AgCd2GaSe4 (space group Cm) was studied in hybrid DFT (HSE06), where its calculated band gap Eg equals 0.67 eV. As measured, AgCd2GaSe4 (phase not stated) has a band gap of 1.74 eV (77 K, approximate value).
Pb₃MgS₂SeTe (space group I4mm) (+1.6% strain applied along the [110] axis) was studied in DFT (r2SCAN), where its calculated band gap Eg equals 0.83 eV.